Simulation summary

1. Mg3IrGa3 (C2/m): r2SCAN meta-GGA resistivity times mean free path along worst axis 30.4 ×10⁻¹⁶ Ω m²
2. Y3Ir2PdSn3 (P-62m): r2SCAN meta-GGA resistivity times mean free path along worst axis 39.3 ×10⁻¹⁶ Ω m²
3. Zr<sub>2</sub>CuGa<sub>3</sub> (P6<sub>3</sub>/mmc): r2SCAN meta-GGA resistivity times mean free path along worst axis 23.0 ×10⁻¹⁶ Ω m², spin polarisation of current -11 %
4. Sr<sub>2</sub>RhPdN (P4/mmm): r2SCAN meta-GGA resistivity times mean free path along worst axis 102 ×10⁻¹⁶ Ω m²